Calculated properties

At the r²SCAN level, SrHg2O2Cl2 in P21/c shows a valence-band separation Ev1 − Ev2 of 0.00 eV. According to r²SCAN, Ag2RuF6 in P4/mnc has an electron effective mass m* of 18.00 mₑ. According to r²SCAN, ScTaAl4 in F-43m has a lattice constant a of 7.350 Å, a ρ of 5.583 g/cm^3 and a mean NN distance of 2.743 Å. At the r²SCAN+rVV10 level, C2/c Pd5B2(100) on Pna21 CdP2(100) shows a shortest distance across the interface of 2.30 Å and an interface dipole of 0.18 eV. According to CHGNet 0.3.0 (machine-learned potential), CuInTe2 in I-42d (shear strain of +5.4% between the [110] and [001] directions) has a lowest q = 0 optical phonon frequency ν_opt (minus sign if imaginary) of 19.62 cm^-1. According to r²SCAN, Sc3Co2Sn4 in C2/m has a Sc 3d contribution to N(EF) in states per eV per Sc atom of 0.58, a Co 3d contribution to N(EF) in states per eV per Co atom of 0.71, a Sn 5s contribution to N(EF) in states per eV per Sn atom of 0.013 and a Sn 5p contribution to N(EF) in states per eV per Sn atom of 0.18. At the r²SCAN level, La2PtAl3 in R-3m shows a lowest q = 0 optical phonon frequency ν_opt (minus sign if imaginary) of 81.33 cm^-1. According to r²SCAN, Sr2Pd3AgZn4 in P-4m2 has an average Sr Bader charge of 1.42 e, an average Pd Bader charge of -0.92 e, an average Ag Bader charge of -0.44 e and an average Zn Bader charge of 0.09 e. At the r²SCAN level, a largely disordered SrZr gate electrode on Al2O3, with 2 O/nm² at the interface (remark: a learned potential made the glass) shows a Φm,vac (separated metal slab) of 2.755 eV and a rigid work of separation of 3.523 J m⁻². At the r²SCAN level, HfCo6Ga6 in Immm shows a Ga 4p orbital occupancy per atom of 2.4 and a centre of gravity of the occupied Ga 4p states with respect to the Fermi energy of -4.16 eV. According to r²SCAN+rVV10, C6H4AgN5(122) surface in P-1 (top layer AgCN5H3, then C5H) has a displacement of surface carbon atoms away from the middle of the slab of 0.06 Å, a displacement of surface hydrogen atoms away from the middle of the slab of 0.13 Å and a displacement of surface silver atoms away from the middle of the slab of -0.46 Å. At the r²SCAN+rVV10 level, melt-quenched amorphous Zr0.55Nb0.25Al0.2O2.025 (remark: a learned potential made the glass) shows a mass density of 4.971 g/cm^3, a tensile modulus of 130.005 GPa, an average number of nearest neighbors per cation of 6.082, a mean bond length ⟨d⟩ of 2.055 Å and a formation energy per atom (E_form) of -3.363 eV per atom. According to LDA, Fe8Ga2AlZn in P-1 (remark: doubtful: it includes the strain energy of another functional's geometry) has an E_mix (ref. Fe4GaAl and Fe4GaZn, both C2/m) of -5.399 meV per atom. At the SevenNet-0 (machine-learned potential) level, VCrRh10 in Imm2 shows a lowest q = 0 optical phonon frequency ν_opt (minus sign if imaginary) of 88.51 cm^-1. At the r²SCAN+SOC level, VNb2S3Se3 in P3m1 (same cell size and shape as TaNb2S3Se3) shows a D(E) averaged from about 0.2 eV below to about 0.2 eV above EF of 0.609 states/eV per atom, a maximum local spin moment of 1.353 μ_B and a maximum magnitude of the site-projected orbital moment of 0.023 μ_B. According to r²SCAN with HSE06 band edges, Er on Zr's site in RbZr2(PO4)3 in R-3c (remark: further charges may be stable; 4f levels left out) has a (0/-) CTL above the VBM of 1.49 eV and a (0/-) CTL below the CBM of 4.83 eV.